[r2SCAN meta-GGA] YNi₂Ga₅ [Immm, no. 71]: free-carrier plasma frequency = 5.21 eV, Fermi velocity vF (rms) = 7.73 ×10⁵ m/s, bulk resistivity × electron mean free path = 14.5 ×10⁻¹⁶ Ω m², smallest intraband plasma frequency = 4.79 eV, max. plasma freq. = 5.51 eV, ρλ product along the best axis = 13.0 ×10⁻¹⁶ Ω m²
[r2SCAN meta-GGA] LaMg₅Rh₂ [Immm, no. 71]: free-carrier plasma frequency = 4.44 eV, Fermi velocity vF (rms) = 6.14 ×10⁵ m/s, bulk resistivity × electron mean free path = 16.2 ×10⁻¹⁶ Ω m², smallest intraband plasma frequency = 4.23 eV, max. plasma freq. = 4.76 eV, ρλ product along the best axis = 13.7 ×10⁻¹⁶ Ω m²
[r2SCAN meta-GGA] Ta₄NbRu₅ [P4/mmm, no. 123]: free-carrier plasma frequency = 4.75 eV, Fermi velocity vF (rms) = 4.27 ×10⁵ m/s, bulk resistivity × electron mean free path = 10.4 ×10⁻¹⁶ Ω m², smallest intraband plasma frequency = 3.51 eV, max. plasma freq. = 5.26 eV, ρλ product along the best axis = 8.83 ×10⁻¹⁶ Ω m²
[r2SCAN meta-GGA] Mg₂Ag₃In [C2/c, no. 15]: free-carrier plasma frequency = 5.63 eV, Fermi velocity vF (rms) = 9.64 ×10⁵ m/s, bulk resistivity × electron mean free path = 16.2 ×10⁻¹⁶ Ω m², smallest intraband plasma frequency = 5.14 eV, max. plasma freq. = 5.93 eV, ρλ product along the best axis = 15.3 ×10⁻¹⁶ Ω m²
[r2SCAN meta-GGA] TiCuAg [P4/nmm, no. 129]: free-carrier plasma frequency = 3.78 eV, Fermi velocity vF (rms) = 5.25 ×10⁵ m/s, bulk resistivity × electron mean free path = 19.6 ×10⁻¹⁶ Ω m², smallest intraband plasma frequency = 3.07 eV, max. plasma freq. = 4.09 eV, ρλ product along the best axis = 16.8 ×10⁻¹⁶ Ω m²
[r2SCAN meta-GGA] Mg3Rh2Au [Cmmm]: free-carrier plasma frequency = 4.98 eV, Fermi velocity vF (rms) = 8.20 ×10⁵ m/s, bulk resistivity × electron mean free path = 17.3 ×10⁻¹⁶ Ω m², smallest intraband plasma frequency = 4.00 eV, max. plasma freq. = 5.43 eV, ρλ product along the best axis = 15.0 ×10⁻¹⁶ Ω m²
[r²SCAN+rVV10] In₃Te [P6₃/mmc, no. 194]: free-carrier plasma frequency = 4.91 eV, Fermi velocity vF (rms) = 8.16 ×10⁵ m/s, bulk resistivity × electron mean free path = 17.8 ×10⁻¹⁶ Ω m², smallest intraband plasma frequency = 4.58 eV, max. plasma freq. = 5.50 eV, ρλ product along the best axis = 15.0 ×10⁻¹⁶ Ω m²
[r2SCAN meta-GGA] Cs₇Au₄At [Cm, no. 8]: free-carrier plasma frequency = 1.40 eV, Fermi velocity vF (rms) = 2.34 ×10⁵ m/s, bulk resistivity × electron mean free path = 63.5 ×10⁻¹⁶ Ω m², smallest intraband plasma frequency = 0.66 eV, max. plasma freq. = 2.18 eV, ρλ product along the best axis = 27.6 ×10⁻¹⁶ Ω m²
[r2SCAN meta-GGA] NbWB₃ [Cmcm, no. 63]: free-carrier plasma frequency = 5.74 eV, Fermi velocity vF (rms) = 6.26 ×10⁵ m/s, bulk resistivity × electron mean free path = 9.97 ×10⁻¹⁶ Ω m², smallest intraband plasma frequency = 3.95 eV, max. plasma freq. = 6.76 eV, ρλ product along the best axis = 7.41 ×10⁻¹⁶ Ω m²
[r2SCAN meta-GGA] ε-Cu3Sn [Pmmn]: free-carrier plasma frequency = 7.42 eV, Fermi velocity vF (rms) = 10.9 ×10⁵ m/s, bulk resistivity × electron mean free path = 9.94 ×10⁻¹⁶ Ω m², smallest intraband plasma frequency = 7.20 eV, max. plasma freq. = 7.66 eV, ρλ product along the best axis = 9.50 ×10⁻¹⁶ Ω m²
[r2SCAN meta-GGA] Ag5Au6 [C2/m]: free-carrier plasma frequency = 6.61 eV, Fermi velocity vF (rms) = 10.7 ×10⁵ m/s, bulk resistivity × electron mean free path = 12.5 ×10⁻¹⁶ Ω m², smallest intraband plasma frequency = 5.87 eV, max. plasma freq. = 7.30 eV, ρλ product along the best axis = 10.3 ×10⁻¹⁶ Ω m²
[r2SCAN meta-GGA] Sr₂CaMg₂ [P4/mbm, no. 127]: free-carrier plasma frequency = 3.90 eV, Fermi velocity vF (rms) = 4.86 ×10⁵ m/s, bulk resistivity × electron mean free path = 16.7 ×10⁻¹⁶ Ω m², smallest intraband plasma frequency = 3.73 eV, max. plasma freq. = 4.22 eV, ρλ product along the best axis = 14.8 ×10⁻¹⁶ Ω m²